Calculated properties

AgBaGa$_6$ (P4/mmm, tetragonal) by SOGGA11 -> formation enthalpy -0.31 eV per atom
MoO$_3$(100) [Pnma]/Al$_2$TiO$_5$(010) [Cmcm] by r2SCAN+rVV10 -> work of separation W$_{sep}$ 0.25 J/m^2, shortest film–substrate distance 2.65 Å, potential step due to the interface dipole 0.01 eV
Na$_4$O$_8$RuSc$_3$ (R$\bar{3}$m, rhombohedral) by r2SCAN -> energy above hull (E$_{hull}$) 27 meV per atom, cohesive energy per atom 5.49 eV per atom, crystal density 4.16 g/cm3
ST12 germanium by r2SCAN + spin-orbit coupling (remark: The undoped crystal's own electrons and holes change the coefficient by 10 μV/K or more up to 10¹⁸ per cm³ at 600 K and up to 10¹⁹ at 900 K, and the second set's often at heavier doping and lower temperature too. Those values hang on the gap, and on giving electrons and holes the same relaxation time. r2SCAN usually makes a gap too narrow. HSE06 gives these bands a gap of 0.93 eV) -> intrinsic Seebeck coefficient at 600 K with DOS scattering -567 μV/K, intrinsic Seebeck coefficient at 900 K with DOS scattering -375 μV/K
AgNa$_2$O$_{12}$P$_4$ (C2/c, monoclinic) by r2SCAN -> magnetization 0.045 T
Al$_6$Sr$_5$ (P$\bar{6}$m2, hexagonal) by r2SCAN -> ħω_p 2.37 eV, √⟨v_F²⟩ 3.27 ×10⁵ m/s, electrical resistivity times electron MFP 32.6 ×10⁻¹⁶ Ω m², minimum plasma frequency 2.31 eV, largest principal plasma frequency 2.48 eV, ρλ product along the best axis 30.9 ×10⁻¹⁶ Ω m²
AsBa$_2$BiO$_6$ (Fm$\bar{3}$m, cubic) by rMS-RPBEl (remark: doubtful) -> direction-averaged hole mass m$_h$ (harmonic mean) 0.708 mₑ
ordered GaAs$_{0.75}$P$_{0.25}$ (P$\bar{4}$3m, cubic) by r2SCAN -> specific heat capacity at 300 K 0.344 J/(g K)
IrPtSc$_2$ (P4/mmm, tetragonal) by r2SCAN -> N_3d(E$_F$) of Sc in states/(eV·Sc atom) 0.30, N_5d(E$_F$) of Ir in states/(eV·Ir atom) 0.32, N_5d(E$_F$) of Pt in states/(eV·Pt atom) 0.27
AlLa$_2$O$_6$Sc (C2/m, monoclinic) by CAM-B3LYP -> calculated electronic band gap 8.70 eV
Cr$_3$Nb$_4$Ru (Pmmm, orthorhombic) by r2SCAN -> intensity reflection coefficient at 450 nm 60 %, intensity reflection coefficient at 550 nm 61 %, intensity reflection coefficient at 633 nm 58 %, intensity reflection coefficient at 650 nm 58 %
CeFeSi2 (P-1) by r2SCAN (remark: metallic, and in good metals electrons carry most of the heat) -> bulk modulus divided by modulus of rigidity 1.18, v$_l$ 5.59 km s⁻¹, transverse elastic wave velocity v$_t$ 3.52 km s⁻¹, average elastic wave velocity v$_m$ 3.88 km s⁻¹, Debye temperature θ$_D$ 448 K, minimum lattice thermal conductivity κ$_{min}$ 1.1 W/mK
Ca$_5$O$_6$Zn (C2/m, monoclinic), zinc-site vacancy (V$_{\mathrm{Zn}}$), in the growth that favours it most by r2SCAN with HSE06 band edges -> defect formation energy with E$_F$ halfway between the VBM and CBM 0.11 eV
Ce2NiRh3 (R-3m) by r2SCAN+rVV10 -> elongation of the Wulff shape 1.05, ECS flatness 1, percentage area of the main crystallographic form in the equilibrium habit 36 %, ⟨γ⟩_Wulff 1.82 J/m^2, energy of formation for a particle 5 nanometres in size -0.431 eV per atom, sphericity Ψ of the equilibrium particle shape 0.97
AsBaFMg (P4/nmm, tetragonal), neodymium dopant on a barium site (Nd$_{\mathrm{Ba}}$) by HSE06 (remark: further charges may be stable; 4f levels left out) -> charge-state transition level (0/+1) referenced to the VBM 2.17 eV, charge-state transition level (0/+1) under the CBM 0.03 eV
Cu$_9$O$_{48}$Ta$_{16}$ (Fmmm, orthorhombic) by r2SCAN -> DOS at the Fermi level (SOC included) 0.20 per eV per atom, cohesion energy calculated with SO coupling 6.53 eV per atom
NbV2 (P63/mmc), (10-10) surface, 13.1 Å film by WC -> average DOS within approximately ±0.2 eV of the Fermi level 1.095 states/eV per atom
La5InS8 (I-4) by r2SCAN (remark: signs depend on the cell's orientation) -> electronic contribution to the electro-optic coefficient r63 -0.70 pm/V, electronic contribution to the electro-optic coefficient r51 -0.29 pm/V, electronic contribution to the electro-optic coefficient r41 -0.72 pm/V, electronic contribution to the electro-optic coefficient r13 -0.28 pm/V
Au$_3$BaMg$_5$ (Cmcm, orthorhombic) by r2SCAN -> ħω_p 4.41 eV, √⟨v_F²⟩ 5.80 ×10⁵ m/s, electrical resistivity times electron MFP 16.4 ×10⁻¹⁶ Ω m², minimum plasma frequency 3.26 eV, largest principal plasma frequency 5.15 eV, ρλ product along the best axis 12.4 ×10⁻¹⁶ Ω m²
C$_6$H$_6$ONBr (P2$_1$, monoclinic) by r2SCAN+rVV10 -> formation enthalpy -0.14 eV per atom
MnCo2Ge (Fm-3m), -1.5% biaxial strain in the (001) plane by HSE06 -> atomic volume 11.5 Å3/atom
Nb$_4$Ta$_3$Ti (P4/mmm, tetragonal) by r2SCAN -> ρλ along the worst axis 5.08 ×10⁻¹⁶ Ω m², spin polarization of the current 13 %
SrPd2Bi2 (P4/nmm), (100) surface, ending in SrPd2Bi2 over SrPd2Bi2 by r2SCAN+rVV10 -> perpendicular relaxation of the outermost strontium atoms away from the slab's central plane -0.25 Å, perpendicular relaxation of the outermost bismuth atoms away from the slab's central plane 0.26 Å
CaCu$_3$Pd$_2$ (P6/mmm, hexagonal) by r2SCAN -> ρλ along the worst axis 13.8 ×10⁻¹⁶ Ω m²
glassy Zr–O (33.3 at.% Zr and 66.7 at.% O), ruthenium interstitial (Ru$_{\mathrm{i}}$) by HSE06 (remark: this method missed its lab check; a learned potential made the glass) -> σ of the vertical level E − E$_V$ over sites, q = +4 → +3 0.30 eV, σ of the vertical level E − E$_V$ over sites, q = +3 → +4 0.08 eV, σ of the vertical level E − E$_V$ over sites, q = +3 → +2 0.22 eV, σ of the vertical level E − E$_V$ over sites, q = +2 → +3 0.27 eV, σ of the vertical level E − E$_V$ over sites, q = +2 → +1 0.27 eV, σ of the vertical level E − E$_V$ over sites, q = +1 → +2 0.39 eV
Fm-3m GeTe(100) on P-4m2 Ga2AsP(100) [zincblende (110)] by r2SCAN+rVV10 with HSE06 band edges -> valence band lineup (GeTe measured from Ga$_2$AsP) 0.56 eV, conduction band lineup (GeTe measured from Ga$_2$AsP) -0.92 eV
B$_5$Ba$_{10}$CuN$_{12}$ (C2/m, monoclinic) by r2SCAN -> formation enthalpy -1.07 eV per atom
Tl2LaNpSe4 (P2/m) by r2SCAN+rVV10 -> occupation n_6s per Tl atom 1.9, band center ε_6s − E$_{VBM}$ of occupied Tl states -5.08 eV, occupation n_6p per Tl atom 0.9, occupation n_5d per La atom 1.8, occupation n_4f per La atom 0.2, band center ε_4f − E$_{VBM}$ of occupied La states -2.05 eV
Ru$_4$ZnZr$_3$ (P4/mmm, tetragonal) by r2SCAN -> ħω_p 4.92 eV, √⟨v_F²⟩ 6.23 ×10⁵ m/s, electrical resistivity times electron MFP 13.4 ×10⁻¹⁶ Ω m², minimum plasma frequency 4.33 eV, largest principal plasma frequency 5.19 eV, ρλ product along the best axis 12.1 ×10⁻¹⁶ Ω m²
SrMoF5 (C2/c) by r2SCAN+U -> net magnetization 0.00 μB/atom
CoGe$_2$Nd$_2$ (C2/m, monoclinic) by r2SCAN -> shortest Co–Ge distance 2.43 Å, shortest Nd–Ge distance 3.00 Å
LaLi$_3$Se$_6$Y$_2$ (C2/m, monoclinic) by r2SCAN -> heat capacity per unit mass at constant volume and 298 K 0.354 J/(g K)